Simulation summary

Crystal  Symmetry  expt.  Method  Result
trigonal Na2LiBr3  P-3m1  -  r2SCAN, quasi-harmonic to first order  mean linear thermal expansion at 300 K by r2SCAN 47.6 10⁻⁶/K; mean Grüneisen parameter at 300 K by r2SCAN 2.01
TiWRe2  Fm-3m  -  r2SCAN, quasi-harmonic to first order  mean linear thermal expansion at 300 K by r2SCAN 4.8 10⁻⁶/K; mean linear thermal expansion from 300 to 1000 K by r2SCAN 5.1 10⁻⁶/K; mean Grüneisen parameter at 300 K by r2SCAN 1.69
monoclinic Na3InP2  P21/c  -  r2SCAN, quasi-harmonic to first order  mean linear thermal expansion at 300 K by r2SCAN 22.5 10⁻⁶/K; mean Grüneisen parameter at 300 K by r2SCAN 1.41; thermal pressure coefficient at 300 K by r2SCAN 2.48 MPa/K
AlB2-type MgB2  P6/mmm  linear thermal expansion coefficient 8.1 10⁻⁶/K  r2SCAN, quasi-harmonic to first order  mean linear thermal expansion at 300 K by r2SCAN 8.5 10⁻⁶/K; mean linear thermal expansion from 300 to 1000 K by r2SCAN 11.2 10⁻⁶/K; mean Grüneisen parameter at 300 K by r2SCAN 1.30; thermal pressure coefficient at 300 K by r2SCAN 3.66 MPa/K
WAlB MAB phase  -  -  r2SCAN, quasi-harmonic to first order  mean linear thermal expansion at 300 K by r2SCAN 6.5 10⁻⁶/K; mean linear thermal expansion from 300 to 1000 K by r2SCAN 7.7 10⁻⁶/K; mean Grüneisen parameter at 300 K by r2SCAN 1.68; thermal pressure coefficient at 300 K by r2SCAN 4.66 MPa/K
cubic ZrIrSb  F-43m  -  r2SCAN, quasi-harmonic to first order  mean linear thermal expansion at 300 K by r2SCAN 6.5 10⁻⁶/K; mean linear thermal expansion from 300 to 1000 K by r2SCAN 6.8 10⁻⁶/K; mean Grüneisen parameter at 300 K by r2SCAN 1.69
trigonal CaBe2P2  P-3m1  -  r2SCAN, quasi-harmonic to first order  mean linear thermal expansion at 300 K by r2SCAN 10.5 10⁻⁶/K; mean linear thermal expansion from 300 to 1000 K by r2SCAN 12.2 10⁻⁶/K; mean Grüneisen parameter at 300 K by r2SCAN 1.25
monoclinic Zn2VO3(IO4)  Pc  -  r2SCAN, quasi-harmonic to first order  mean linear thermal expansion at 300 K by r2SCAN 9.9 10⁻⁶/K; mean linear thermal expansion from 300 to 1000 K by r2SCAN 11.1 10⁻⁶/K; mean Grüneisen parameter at 300 K by r2SCAN 0.92; thermal pressure coefficient at 300 K by r2SCAN 2.22 MPa/K
cubic MgPd6SnB  F-43m  -  r2SCAN, quasi-harmonic to first order  mean linear thermal expansion at 300 K by r2SCAN 14.0 10⁻⁶/K; mean linear thermal expansion from 300 to 1000 K by r2SCAN 14.7 10⁻⁶/K; mean Grüneisen parameter at 300 K by r2SCAN 2.53; thermal pressure coefficient at 300 K by r2SCAN 6.50 MPa/K
tetragonal SrS2  I4/mcm  -  r2SCAN, quasi-harmonic to first order  mean linear thermal expansion at 300 K by r2SCAN 14.5 10⁻⁶/K; mean linear thermal expansion from 300 to 1000 K by r2SCAN 15.2 10⁻⁶/K; mean Grüneisen parameter at 300 K by r2SCAN 1.42
hexagonal Ti3Mo2Si3C  P63/mcm  -  r2SCAN, quasi-harmonic to first order  mean linear thermal expansion at 300 K by r2SCAN 6.7 10⁻⁶/K; mean linear thermal expansion from 300 to 1000 K by r2SCAN 7.6 10⁻⁶/K; mean Grüneisen parameter at 300 K by r2SCAN 1.55; thermal pressure coefficient at 300 K by r2SCAN 4.00 MPa/K; thermal expansion along a at 300 K by r2SCAN 5.0 10⁻⁶/K; thermal expansion along b at 300 K by r2SCAN 5.0 10⁻⁶/K
orthorhombic Zr2BN  Cmcm  -  r2SCAN+rVV10, quasi-harmonic to first order  mean linear thermal expansion at 300 K by r2SCAN 5.5 10⁻⁶/K; mean linear thermal expansion from 300 to 1000 K by r2SCAN 6.7 10⁻⁶/K; mean Grüneisen parameter at 300 K by r2SCAN 1.39